DFT results

PdNb3S6 (palladium niobium sulfide) (No. 182); PBEsol+DMFT at 600 K with a fixed double counting; magnetic ions' share of the states at the poorer edge of the gap by DMFT, taken as 0 if there is no gap or a wide band sets it: 0.00 %
Cr2InC (chromium indium carbide) (No. 194), double counting: fixed, bands: pbesol, kelvin: 600; PBEsol+DMFT at 600 K with a fixed double counting; magnetic ions' share of the states at the poorer edge of the gap by DMFT, taken as 0 if there is no gap or a wide band sets it: 0.00 %
Sr2Mn2O5 (Pbam), double counting: following, kelvin: 600; r²SCAN+DMFT at 600 K; magnetic ions' share of the states at the poorer edge of the gap by DMFT, taken as 0 if there is no gap or a wide band sets it: 68 %
Ti3VN4 (titanium vanadium nitride) (No. 221), double counting: fixed, bands: r2scan, kelvin: 600; r²SCAN+DMFT at 600 K with a fixed double counting; magnetic ions' share of the states at the poorer edge of the gap by DMFT, taken as 0 if there is no gap or a wide band sets it: 0.00 %
TiCrGe (titanium chromium germanide) (No. 189), double counting: fixed, kelvin: 600; PBEsol+DMFT at 600 K with a fixed double counting; magnetic ions' share of the states at the poorer edge of the gap by DMFT, taken as 0 if there is no gap or a wide band sets it: 0.00 %
Fe6Ga2B (iron gallium boride) (No. 189); PBEsol+DMFT at 600 K with a fixed double counting; magnetic ions' share of the states at the poorer edge of the gap by DMFT, taken as 0 if there is no gap or a wide band sets it: 0.00 %; mean lasting moment of the Fe atoms by DMFT: 1.58 μB
orthorhombic chromium vanadate, j: 0.2, double counting: following, bands: pbesol, kelvin: 600; PBEsol+DMFT at 600 K with J = 0.2 eV; magnetic ions' share of the states at the poorer edge of the gap by DMFT, taken as 0 if there is no gap or a wide band sets it: 71 %
MnFeAs (manganese iron arsenide) (No. 189); r²SCAN+DMFT at 600 K with a fixed double counting; magnetic ions' share of the states at the poorer edge of the gap by DMFT, taken as 0 if there is no gap or a wide band sets it: 0.00 %; mean lasting moment of the Fe atoms by DMFT: 0.93 μB
Co-Sn compound Co4Sn (No. 87), double counting: fixed, bands: r2scan, kelvin: 600; r²SCAN+DMFT at 600 K with a fixed double counting; magnetic ions' share of the states at the poorer edge of the gap by DMFT, taken as 0 if there is no gap or a wide band sets it: 0.00 %
Mg6Ni16As7 (magnesium nickel arsenide) (No. 225); PBEsol+DMFT at 600 K with a fixed double counting; magnetic ions' share of the states at the poorer edge of the gap by DMFT, taken as 0 if there is no gap or a wide band sets it: 0.00 %
BaMn2O4 (barium manganese oxide) (No. 11); PBEsol+DMFT at 600 K; magnetic ions' share of the states at the poorer edge of the gap by DMFT, taken as 0 if there is no gap or a wide band sets it: 56 %
NbV2O6 (niobium vanadium oxide) (No. 1); r²SCAN+DMFT at 600 K; magnetic ions' share of the states at the poorer edge of the gap by DMFT, taken as 0 if there is no gap or a wide band sets it: 45 %
Mo3S4 (R-3); r²SCAN+DMFT at 600 K with a fixed double counting; magnetic ions' share of the states at the poorer edge of the gap by DMFT, taken as 0 if there is no gap or a wide band sets it: 0.00 %
MgCo2Be8Si (P-4m2), double counting: fixed, bands: r2scan, kelvin: 600; r²SCAN+DMFT at 600 K with a fixed double counting; magnetic ions' share of the states at the poorer edge of the gap by DMFT, taken as 0 if there is no gap or a wide band sets it: 0.00 %
A-site-ordered perovskite NdCu3Fe4O12, double counting: fixed, kelvin: 600; PBEsol+DMFT at 600 K with a fixed double counting (remark: 4f levels left out); magnetic ions' share of the states at the poorer edge of the gap by DMFT, taken as 0 if there is no gap or a wide band sets it: 0.00 %
Ta-Mn compound TaMn (No. 141); r²SCAN+DMFT at 600 K with a fixed double counting; magnetic ions' share of the states at the poorer edge of the gap by DMFT, taken as 0 if there is no gap or a wide band sets it: 0.00 %